Simulation summary

[r²SCAN+rVV10] monoclinic K2LaP2S7 in P21/c: per-atom electron population of the occupied S(3p) states = 4.7, centre of gravity of the occupied S 3p states with respect to the top of the valence band = -2.04 eV
[PBEsol] Ba2NF in R-3m, +2.4% biaxial strain in the (0001) plane, other dimensions held: energy difference ΔE with respect to the unstrained lattice = 10.01 meV atom⁻¹, average in-plane stress (tensile positive) = 2.859 GPa
[the study of a defect in DD-RSH-CAM (with r²SCAN+rVV10's lattice and size correction)] cinnabar-type HgTe, native Hg interstitial: donor level below the CBM (DD-RSH-CAM) = 0.05 eV, deepest defect level from the nearest band edge (DD-RSH-CAM) = 0.05 eV
[r2SCAN] ZrAl3-type MnPd3: calculated band gap = 0.0 eV
[HSE06+SOC] tetragonal La2MoO6 (lanthanum molybdenum oxide) in I41/acd, CB electrons: maximum power factor divided by relaxation time at 300 K = 8.4 ×10¹⁰ W/(m K² s), maximum power factor divided by relaxation time at 600 K = 13 ×10¹⁰ W/(m K² s), maximum power factor divided by relaxation time at 900 K = 15 ×10¹⁰ W/(m K² s)
[r²SCAN+U+rVV10] monoclinic CoBr2·2H2O in C2/m: per-atom electron population of the occupied Br(4p) states = 5.6, centre of gravity of the occupied Br 4p states with respect to the top of the valence band = -1.70 eV
[r²SCAN with HSE06 band edges] tetragonal LaAgOS in P4/nmm, O vacancy (remark: further charges may be stable; The perfect crystal gains by a distortion that a defect or a carrier set off in another calculation, so it is probably unstable at 0 K, and these numbers are for the undistorted form): (2+/+) defect level above the top of the valence band = 1.78 eV, (2+/+) defect level below the bottom of the conduction band = 0.59 eV
[r2SCAN] triclinic ZnCdHgO3 (zinc cadmium mercury oxide) in P1: G_H = 16.16 GPa, Hill-averaged Young's modulus = 46.27 GPa, highest zone-center phonon frequency of the computed cell = 515.1 cm⁻¹, Poisson's ratio from the Hill-averaged bulk and shear moduli = 0.432, polycrystalline longitudinal sound velocity = 4.131 km s⁻¹, aggregate shear-wave velocity V_S = 1.432 km s⁻¹
[HSE06] monoclinic Li3BiI6 (lithium bismuth iodide) in C2: calculated min. direct gap = 3.44 eV, calculated band gap with SOC = 2.35 eV, calculated smallest same-k valence-to-conduction gap with SOC = 2.46 eV
[r2SCAN] trigonal intermetallic IrAuSn2 in P-3m1: rms Fermi velocity = 0.95 ×10⁶ m/s, ħω_ln = 9.1 meV, Allen–Dynes root-mean-square phonon frequency ω_2 = 11 meV, electron-phonon coupling constant λ times mean square phonon energy = 64 meV², phonon energy ħω where cumulative λ(ω) reaches λ/2 = 8.1 meV, high-energy cut-off of the phonon spectrum = 24 meV
[r2SCAN] tetragonal EuZn7Ni8(CN)32 in P-42m: formation enthalpy = 0.1 eV/atom
[r2SCAN] monoclinic Pd4Cu5As (palladium copper arsenide) in C2/m: Re ε_r at 633 nm wavelength = -9.0, ε_2 at 633 nm = 18